Computed values

zinc-blende InP (F-43m), +1.5% biaxial strain in the (111) plane, other dimensions held by WC → calculated band gap E_g 0.32 eV [experiment: unstrained InP (F-43m): band gap = 1.35 eV (300 K)]
tetragonal TiRh (No. 123) by DFT-PBE → bulk modulus K 191 GPa